Calculated properties

With r2SCAN+rVV10, we obtain for AgBiPtTe$_{3}$ (Pnma, orthorhombic) a N(E$_{F}$) of 0.18 per eV per atom.

With r2SCAN, we obtain for YNbRh$_{2}$Sb$_{2}$ (Pmn2$_{1}$, orthorhombic) a longitudinal piezoelectric e constant maximised over direction of 0.36 C/m², a longitudinal piezoelectric d constant maximised over direction of 2.3 pC/N, a max. piezo charge constant d (shear mode) of 3.7 pC/N, a magnitude of the hydrostatic piezoelectric coefficient d$_{h}$ of 1.2 pC/N, an effective g$_{33}$ along the optimum direction of 11.1 mV m/N and a square of the maximum thickness-mode electromechanical coupling factor of 0.3 %.

With PBEsol, we obtain for LaTiAl$_{2}$O$_{6}$ (P-3m1, trigonal) a net magnetization of 0.10 μB per atom.

Calculations on Cs2CoBr4Cl2 (Immm) with r2SCAN+U+rVV10 yield an EFG tensor eigenvalue V$_{zz}$ for Cl of 20.8 ×10²¹ V/m², a quadrupole asymmetry parameter for chlorine of 0.07, an absolute value of the nuclear quadrupole coupling constant of chlorine of 41.0 MHz and a position of the highest-frequency peak in the chlorine NQR spectrum of 20.5 MHz.

Calculations on TmPdGa (Pnma, orthorhombic) with r2SCAN yield an absolute value of the nuclear quadrupole coupling constant of gallium of 33.2 MHz and a position of the highest-frequency peak in the gallium NQR spectrum of 16.7 MHz.

Calculations on Sc$_{2}$W$_{3}$O$_{12}$ (Pbcn, orthorhombic) with r2SCAN yield a maximum polar LO phonon wavenumber of 1023 cm⁻¹.

With HSE06, we obtain for Cu$_{2}$Ge$_{3}$ (P6$_{3}$/mmc, hexagonal) a mean density of states in a window of roughly ±0.2 eV centred on E$_{F}$ of 0.317 states/eV per atom.

Calculations on CuScSnS$_{4}$ (Imma, orthorhombic) with r2SCAN yield an absolute value of the nuclear quadrupole coupling constant of scandium of 6.54 MHz, a position of the highest-frequency peak in the scandium NQR spectrum of 1.35 MHz, an EFG tensor eigenvalue V$_{zz}$ for Sn of -2.49 ×10²¹ V/m² and a quadrupole asymmetry parameter for tin of 0.40.